Simulation summary

MnIr3 (space group Cmcm) by PBEsol → volume of the conventional unit cell (Z = 4) 214.0 Å³, volume per atom 13.38 Å³
InP (space group P63/mmc) by PET-OMat-S (machine-learned potential) → volume of the conventional unit cell (Z = 2) 86.58 Å³
LiN (space group P6/m) by r2SCAN → volume of the conventional unit cell (Z = 6) 124.2 Å³
Nb3Te2 (space group I4/mmm) by optB86b-vdW → volume of the conventional unit cell 224.0 Å³, number of atoms in the cell 10
La28Pd11Ga (space group Cm) by r2SCAN → volume of the conventional unit cell (Z = 2) 2478 Å³, volume per atom 30.97 Å³
CdCl2-type NiI2 (space group R-3m) by vdW-DF-cx → volume of the conventional unit cell (hexagonal axes, Z = 3) 245.8 Å³, volume per atom 27.31 Å³
NiAuSn6 (space group R-3) by PBEsol → volume of the conventional unit cell (hexagonal axes) 563.0 Å³, number of atoms in the cell 24, volume per atom 23.46 Å³
NbAgCu4 (space group F-43m) by PET-OMat-S (machine-learned potential) → volume of the conventional unit cell (Z = 4) 327.0 Å³
Ir2Rh3Pt2 (space group P-1) by PET-OMat-S (machine-learned potential) → volume of the conventional unit cell 102.1 Å³, number of formula units Z 1, volume per atom 14.59 Å³
MgZn2CdSSeTe2 (space group P1) by r2SCAN → volume of the conventional unit cell 433.1 Å³, number of formula units Z 2
Zn3Ga5 (space group R-3m) by WC → volume of the conventional unit cell (hexagonal axes, Z = 3) 401.4 Å³
Zn3In2S6 (space group P3m1) by PBE → volume of the conventional unit cell (11 atoms) 244.8 Å³
Ca2F3Cl (space group R3m) by PBE → volume of the conventional unit cell (hexagonal axes, Z = 3) 312.8 Å³
Sr3TiO5 (space group P4/ncc) by r2SCANh → volume of the conventional unit cell (36 atoms) 576.0 Å³
MgScRhSn (space group F-43m) by AM05 → volume of the conventional unit cell (Z = 4) 290.5 Å³
ZrTe3 (space group P21/m) by PBE → volume of the conventional unit cell 247.7 Å³, number of formula units Z 2